Simulation summary

We ran rev-vdW-DF2 on Sn5S7 (P-3m1, No. 164) (ε_biax = -0.8% in the (0001) plane) and found that its mean atomic volume is 23.3 Å3/atom.
We ran DFT (r2SCAN) on LaGaAl (P3m1, No. 156) and found that its magnetic moment is 0.00 μB per atom.
We ran DFT-LDA on MgNi2Al (Fm-3m, No. 225) (remark: without LO-TO splitting) and found that its ω_max(Γ) is 357 cm⁻¹.
When a substitutional indium impurity neighboring the hydrogen interstitial in Ge-I is calculated with DFT (r2SCAN), the binding energy E_b for (In_Ge-H_i)^{0} formed from In_Ge^{-} + H_i^{+} (energy released on pairing) is 0.64 eV.
We ran DFT (r2SCAN) on LaNi2SnSb (P4/nmm, No. 129) and found that its La 5d partial density of states at the Fermi level per eV per La atom is 0.51, its La 4f partial density of states at the Fermi level per eV per La atom is 0.092, its Ni 3d partial density of states at the Fermi level per eV per Ni atom is 0.48, its Sn 5s partial density of states at the Fermi level per eV per Sn atom is 0.039, its Sn 5p partial density of states at the Fermi level per eV per Sn atom is 0.24 and its Sb 5s partial density of states at the Fermi level per eV per Sb atom is 0.024.
When Sr3Ge5 (Cmcm, No. 63) is calculated with DFT (r2SCAN), the interband imaginary permittivity ε″ at 0.5 eV is 23, the interband imaginary permittivity ε″ at 0.75 eV is 31, the interband imaginary permittivity ε″ at 1 eV is 15, the interband imaginary permittivity ε″ at 1.25 eV is 12, the interband imaginary permittivity ε″ at 1.5 eV is 15 and the interband imaginary permittivity ε″ at 2 eV is 12.
We ran DFT (r2SCAN) on Mg2Pd5ZnB2 (P4/mbm) and found that its mean atomic volume is 13.4 Å3/atom.
When Ca3La4O9 (R3, No. 146) is calculated with hybrid DFT (HSE06), the theoretical band gap E_g is 4.92 eV.